KTeOF5 in P1 was studied in r²SCAN+rVV10, where its volume of the conventional unit cell (Z = 1) equals 115.4 Å³ and its volume per atom equals 14.42 Å³.
Within DFT-r2SCAN, ScIn3F6 in I4/m is found to have a unit cell volume of 369.0 Å³ and a number of atoms in the cell of 20.